Calculated properties

At the HSE06 + spin-orbit coupling level, holes in irarsite (IrAsS) [P213] shows a thermopower S with 1e+18 carriers/cm³ at 900 K of 740 μV/K, a thermopower S with 1e+19 carriers/cm³ at 900 K of 542 μV/K, a thermopower S with 1e+20 carriers/cm³ at 900 K of 347 μV/K and a thermopower S with 1e+21 carriers/cm³ at 900 K of 172 μV/K. At the HSE06 + spin-orbit coupling level, electrons in Ba2SrO3 [Fddd] shows a thermopower S with 1e+18 carriers/cm³ at 900 K of -654 μV/K, a thermopower S with 1e+19 carriers/cm³ at 900 K of -456 μV/K, a thermopower S with 1e+20 carriers/cm³ at 900 K of -261 μV/K and a thermopower S with 1e+21 carriers/cm³ at 900 K of -90 μV/K. According to HSE06 + spin-orbit coupling, electrons in LiGeNbO5 [Pnma] has a thermopower S with 1e+18 carriers/cm³ at 900 K of -799 μV/K, a thermopower S with 1e+19 carriers/cm³ at 900 K of -601 μV/K, a thermopower S with 1e+20 carriers/cm³ at 900 K of -403 μV/K and a thermopower S with 1e+21 carriers/cm³ at 900 K of -210 μV/K. According to r²SCAN + spin-orbit coupling, electrons in LiErGe [P-62m] (remark: The undoped crystal's own electrons and holes change the coefficient by 10 μV/K or more up to 10²⁰ per cm³ at 300 K, up to 10²⁰ at 600 K and up to 10²⁰ at 900 K, and the second set's often at heavier doping and lower temperature too. Those values hang on the overlap, and on giving electrons and holes the same relaxation time. r2SCAN can close a real gap. In the DFT code and without spin-orbit coupling, HSE06 gives these bands no gap) has a thermopower S with 1e+18 carriers/cm³ at 900 K of -25 μV/K, a thermopower S with 1e+19 carriers/cm³ at 900 K of -27 μV/K, a thermopower S with 1e+20 carriers/cm³ at 900 K of -45 μV/K and a thermopower S with 1e+21 carriers/cm³ at 900 K of -45 μV/K. According to HSE06 + spin-orbit coupling, holes in potassium tetrafluoroaluminate [P4/mmm] (remark: The holes are so heavy that they may hop rather than move in bands, which the calculation assumes) has a thermopower S with 1e+18 carriers/cm³ at 900 K of 915 μV/K, a thermopower S with 1e+19 carriers/cm³ at 900 K of 717 μV/K, a thermopower S with 1e+20 carriers/cm³ at 900 K of 518 μV/K and a thermopower S with 1e+21 carriers/cm³ at 900 K of 320 μV/K. At the hybrid DFT (HSE06) level, holes in dibismuth trimolybdenum dodecaoxide [P21/c] shows a thermopower S with 1e+18 carriers/cm³ at 900 K of 728 μV/K, a thermopower S with 1e+19 carriers/cm³ at 900 K of 529 μV/K, a thermopower S with 1e+20 carriers/cm³ at 900 K of 332 μV/K and a thermopower S with 1e+21 carriers/cm³ at 900 K of 140 μV/K. At the r²SCAN + spin-orbit coupling level, holes in LiP5 [Pna21] shows a thermopower S with 1e+18 carriers/cm³ at 900 K of 706 μV/K, a thermopower S with 1e+19 carriers/cm³ at 900 K of 509 μV/K, a thermopower S with 1e+20 carriers/cm³ at 900 K of 313 μV/K and a thermopower S with 1e+21 carriers/cm³ at 900 K of 135 μV/K. According to HSE06 + spin-orbit coupling, electrons in BiCuSe2 [Pnma] has a thermopower S with 1e+18 carriers/cm³ at 900 K of -242 μV/K, a thermopower S with 1e+19 carriers/cm³ at 900 K of -478 μV/K, a thermopower S with 1e+20 carriers/cm³ at 900 K of -342 μV/K and a thermopower S with 1e+21 carriers/cm³ at 900 K of -156 μV/K.